DFT results

[PBEsol] TlTiZrC [P3̄m1, no. 164]: total magnetic moment = 0.00 μB/formula unit